Computed values

- Sr2NF [R-3m]: SevenNet-l3i5+D3(BJ) (machine-learned potential) cell volume (hexagonal axes) 224.6 Å³, number of atoms in the cell 12, volume per atom 18.72 Å³
- Ta2GeC [P6_3/mmc]: DFT-r2SCAN cell volume (Z = 2) 113.2 Å³
- ordered K0.75Na0.25CuS [C2/m]: DFT-r2SCAN cell volume 495.0 Å³, number of atoms in the cell 24
- Ti3N3F [P4/mmm]: DFT-r2SCAN cell volume 71.26 Å³, number of atoms in the cell 7, volume per atom 10.18 Å³
- Na3Tl4AgCl8 [R-3m]: r2SCAN+rVV10 cell volume (hexagonal axes) 1253 Å³, number of formula units Z 3
- Ag2CuP2O7 [C2/c]: r2SCAN+U cell volume 645.6 Å³, number of atoms in the cell 48, volume per atom 13.45 Å³
- ordered BaHf0.5Ti0.5O3 [Fm-3m]: DFT-PBEsol cell volume (40 atoms) 535.6 Å³
- SiC [Cmmm]: HSE06+D3(BJ) cell volume 112.8 Å³, number of atoms in the cell 8, volume per atom 14.10 Å³
- Al2SbAs [P-4m2]: DFT (LDA) cell volume (4 atoms) 102.5 Å³
- Rh2Ni [P-3m1]: DFT-PBEsol cell volume (3 atoms) 37.82 Å³
- Ti3Au2C2 [R-3m]: DFT-PBEsol cell volume (hexagonal axes, 21 atoms) 274.5 Å³
- ZnNiZrO5 [P-1]: r2SCAN+U cell volume (32 atoms) 329.9 Å³
- YSc2ZnN [P4/mmm]: HISS cell volume (5 atoms) 92.29 Å³
- CaPu(BO3)2 [R-3]: DFT-r2SCAN cell volume (hexagonal axes, 30 atoms) 366.9 Å³
- Cd2SSe [P-4m2]: DFT-PBEsol cell volume 105.9 Å³, number of atoms in the cell 4, volume per atom 26.47 Å³
- Ti3NiSi8 [Pm-3m]: DFT-PBEsol cell volume (Z = 1) 193.9 Å³
- Mg2CrN3 [C2/c]: SevenNet-l3i5 (machine-learned potential) cell volume 268.1 Å³, number of formula units Z 4, volume per atom 11.17 Å³
- Ti2VRh5 [Pbam]: DFT-r2SCAN cell volume (Z = 2) 225.3 Å³
- CuAu-ordered InGaSb2: PBE+D3 cell volume 129.0 Å³, number of formula units Z 1
- CoNi2MgC [P4/mmm]: DFT-r2SCAN (remark: doubtful: the cells may be in different spin or electronic states, so their differences needn't come from the stated change) cell volume (Z = 1) 53.37 Å³, volume per atom 10.67 Å³
- Ba2Ru2N3F3 [Fmm2]: DFT-PBE cell volume (Z = 4) 782.4 Å³
- LiCuFeF6 [C2]: DFT-r2SCAN cell volume (18 atoms) 203.8 Å³, volume per atom 11.32 Å³
- hcp Cd [P6_3/mmc]: DFT-r2SCAN cell volume (2 atoms) 43.54 Å³
- Ni2GaGe2 [Pmmn]: DFT-PBEsol cell volume (Z = 2) 138.6 Å³, volume per atom 13.86 Å³